Computed values

r2SCAN+rVV10 run on rhombohedral CdZn4Cl10 (space group R-3m) finished: magnetization M = 0.00 μB/atom
DFT-LDA run on B33 ZrAl finished: magnetization M = 0.00 μB/atom
r2SCAN meta-GGA run on LuAg2 (space group I4/mmm) finished: magnetization M = 0.00 μB/atom
r2SCAN meta-GGA run on tetragonal Ag2SrO2 (space group I41/amd) finished: magnetization M = 0.00 μB/atom
r2SCAN meta-GGA run on SrMgTaN3 (space group Cc) finished: magnetization M = 0.00 μB/atom
r2SCAN+D4 run on SbF3 (space group R-3) finished: magnetization M = 0.00 μB/atom
DFT (PBE) run on CsBaTaTe4 (space group P21/m) finished: magnetization M = 0.00 μB/atom
r2SCAN meta-GGA run on orthorhombic potassium auride oxide (K3AuO) (space group Cmcm) finished: magnetization M = 0.00 μB/atom